Computed values

Compound & Space group & System & Theory & Remark & Result \\
\hline
MgCdSn2P4 & I-4 & - & r2SCAN+rVV10 shifted to the HSE06 gap & - & static index of refraction (electronic only) 2.99; high-frequency dielectric constant 8.94; optical constant n at 589 nm 3.49; birefringence in the long-wavelength limit 0.017; birefringence at a wavelength of 589 nm 0.019; direct absorption edge (α = 1 μm⁻¹) 1.80 eV \\
TmMoO4F & P2_1/c & - & DFT-r2SCAN & 4f levels left out & convex hull distance ΔE_hull 0.0 meV/atom; ρ 6.15 g/cc \\
Nb5Au2 & I4/mmm & - & DFT-r2SCAN & - & electronic density of states at the Fermi level N(EF) 0.92 per eV per atom \\
B19 MoRh & - & +2.4% uniaxial strain parallel to [010] & HISS & - & lowest optical-branch frequency at the BZ center (negative for an imaginary mode) -119.8 cm^-1 \\
Gd2Zn & I4/mmm & - & DFT-r2SCAN & - & max. atomic moment 7.42 μ_B; spontaneous magnetization 2.33 T; abs((N_↑ − N_↓)/(N_↑ + N_↓)) at EF 30 %; ferromagnetic stabilization energy relative to the lowest competing magnetic order 23 meV per magnetic atom \\
bilayer with InSe on top of BiOBr & - & - & r2SCAN+rVV10 with HSE06 band edges & this method failed a lab check: barrier for holes & valence band lineup (bottom layer measured from the top layer) -1.47 eV \\
Sr2Zn2SiN4 & P-1 & - & DFT-r2SCAN & - & formation energy -0.72 eV/atom \\
Ge in place of Ga at the interface of TiN(111) on GaN(10-10) & - & 3.03×10¹⁴ per cm² & DFT-HSE06 & a nearly equal site gives another shift; a lone dopant may differ; an idealized interface; the same calculation in r2SCAN failed its lab check on Si and Ge & electron SBH 0.63 eV; hole barrier height 2.57 eV \\
L21 TiFe2Sn & - & +1.8% shear, axes [001] and [110] & DFT-r2SCAN & - & lowest optical-branch frequency at the BZ center (negative for an imaginary mode) 235.8 cm^-1 \\
La2RhC & Immm & - & optB88-vdW & - & calculated band gap 0.00 eV \\
FePd3 & Imm2 & - & DFT-r2SCAN & - & Im ε_inter at ħω = 3 eV 13; Im ε_inter at ħω = 5 eV 5.6 \\
interface between Ti4P3 and 4H-SiC (000-1) & - & - & r2SCAN with HSE06 band edges & this method failed its lab check & electron Schottky barrier 1.19 eV; hole Schottky barrier 1.95 eV \\
K2Ba2AsP & P-4m2 & - & DFT-PBEsol & - & average volume per atom 36.9 Å³ per atom \\
InAsSe3 & C2/m & electrons & r2SCAN + SOC & The undoped crystal's own electrons and holes change the coefficient by 10 μV/K or more up to 10¹⁹ per cm³ at 600 K and up to 10¹⁹ at 900 K, and the second set's often at heavier doping and lower temperature too. Those values hang on the gap, and on giving electrons and holes the same relaxation time. r2SCAN usually makes a gap too narrow. HSE06 gives these bands a gap of 0.87 eV & Seebeck coefficient at 300 K and a carrier concentration of 1e+18 cm⁻³ -428 uV/K; Seebeck coefficient at 300 K and a carrier concentration of 1e+19 cm⁻³ -235 uV/K; Seebeck coefficient at 300 K and a carrier concentration of 1e+20 cm⁻³ -82 uV/K \\
Rh3Cu7 & C2/m & - & DFT-r2SCAN & - & Fermi-level DOS projected onto Rh 4d orbitals (per eV per Rh atom) 1.80; Fermi-level DOS projected onto Cu 3d orbitals (per eV per Cu atom) 0.38 \\
beta-SnSe & Cmcm & holes & r2SCAN + SOC & The undoped crystal's own electrons and holes change the coefficient by 10 μV/K or more up to 10¹⁸ per cm³ at 600 K and up to 10¹⁹ at 900 K, and the second set's often at heavier doping and lower temperature too. Those values hang on the gap, and on giving electrons and holes the same relaxation time. r2SCAN usually makes a gap too narrow. HSE06 gives these bands a gap of 0.45 eV & Seebeck coefficient at 600 K and a carrier concentration of 1e+18 cm⁻³ 221 uV/K; Seebeck coefficient at 600 K and a carrier concentration of 1e+19 cm⁻³ 289 uV/K; Seebeck coefficient at 600 K and a carrier concentration of 1e+20 cm⁻³ 158 uV/K; Seebeck coefficient at 600 K and a carrier concentration of 1e+21 cm⁻³ 50 uV/K \\